Computed values

C8H5CrNO3 (P21/c)
functional: r2SCAN+rVV10
unsigned quadrupole coupling constant (QCC) of Cr: 11.5 MHz
highest ν$_{NQR}$(Cr): 5.77 MHz

rubidium copper mercury chloride (RbCuHgCl$_{4}$) (P2$_{1}$/m)
functional: r2SCAN+rVV10
unsigned quadrupole coupling constant (QCC) of Cu: 46.5 MHz
highest ν$_{NQR}$(Cu): 23.8 MHz